Simulation summary

At the PET-OMat-S (machine-learned potential) level, Zr2Hf4SeS (Amm2) shows a unit cell volume of 316.7 Å³, a number of formula units Z of 2 and a volume per atom of 19.79 Å³.

According to DFT (PBE), cubic SrCa3 (Pm-3m, No. 221) has a unit cell volume (4 atoms) of 180.8 Å³.

At the rev-vdW-DF2 level, trigonal Sn2TeS6 (P-31m, No. 162) shows a unit cell volume (9 atoms) of 213.1 Å³.

At the r2SCAN+rVV10 level, hexagonal NbRu5 (P-62m, No. 189) shows a unit cell volume (6 atoms) of 84.47 Å³ and a volume per atom of 14.08 Å³.

At the r2SCAN meta-GGA level, Pt2CoPdNi4Si4 (Amm2) shows a unit cell volume (24 atoms) of 293.1 Å³.

At the rev-vdW-DF2 level, InNbS3 (P21/m) shows a unit cell volume of 198.6 Å³, a number of atoms in the cell of 10 and a volume per atom of 19.86 Å³.

At the r2SCAN meta-GGA level, Y3Co3Sn (Cmcm) (remark: doubtful) shows a unit cell volume of 569.3 Å³, a number of formula units Z of 4 and a volume per atom of 20.33 Å³.

At the DFT (PBE) level, cubic Hf4Co2C (Fd-3m, No. 227) shows a unit cell volume of 1773 Å³ and a number of formula units Z of 16.

According to r2SCAN+rVV10, monoclinic Li3AlS3 (C2/c, No. 15) has a unit cell volume of 998.5 Å³ and a number of atoms in the cell of 56.

At the DFT (PBEsol) level, chalcopyrite MgSiAs2 shows a unit cell volume (16 atoms) of 374.4 Å³.

At the r2SCAN meta-GGA level, orthorhombic BaFeAs2 (Imm2, No. 44) shows a unit cell volume of 392.3 Å³ and a number of formula units Z of 4.

According to EAM (force field), rhombohedral Ti2Co3Mg2 (R3m, No. 160) (remark: doubtful: it relaxed to a cell whose proportions differ from the given one's by over 8%) has a unit cell volume (hexagonal axes) of 336.2 Å³ and a number of atoms in the cell of 21.

At the r2SCAN+rVV10 level, monoclinic Bi13Sb2 (C2/m, No. 12) shows a unit cell volume (30 atoms) of 1028 Å³.

At the DFT (PBEsol) level, orthorhombic TaTiMo2 (Cmm2, No. 35) shows a unit cell volume of 128.2 Å³ and a number of formula units Z of 2.

At the r2SCAN meta-GGA level, orthorhombic GaAl2P3 (Imm2, No. 44) shows a unit cell volume (12 atoms) of 244.9 Å³.

According to GFN1-xTB (tight binding), monoclinic Co4NiSi10 (C2/m, No. 12) has a unit cell volume of 415.2 Å³ and a number of formula units Z of 2.